Computed values

crystal, space group, functional, coefficient of the T-linear term in the electronic heat capacity [mJ/(mol K²)]
Co5Ir, P4/mmm, PBEsol+DMFT, 95.40